Simulation summary

CsCuZrSe3 in Cmcm
functional: r²SCAN
conventional cell volume: 649.4 Å³
number of formula units Z: 4

HgPb3Se2Te2 in Cmmm, #65
functional: GGA-PBEsol
cell volume: 474.6 Å³
number of formula units Z: 2
volume per atom: 29.66 Å³

SbFeO3 in R3m
functional: r²SCAN
unit cell volume (hexagonal axes, Z = 3): 195.6 Å³

Y2CN2O2 in P63/mmc
functional: WC
unit-cell volume (14 atoms): 192.2 Å³

BaMg2GaGe in I4mm
functional: r²SCAN
unit cell volume: 252.1 Å³
number of atoms in the cell: 10

ordered PbHgSe1.5Te0.5 in P3m1, #156
functional: N12-SX
cell volume V (8 atoms): 286.4 Å³

Hf2TiO3 in P-62m, #189
functional: r2SCAN+rVV10
cell volume V (Z = 1): 70.56 Å³

Na2MgTiS4 in P2, #3
functional: r²SCAN
unit cell volume: 152.2 Å³
number of formula units Z: 1
volume per atom: 19.02 Å³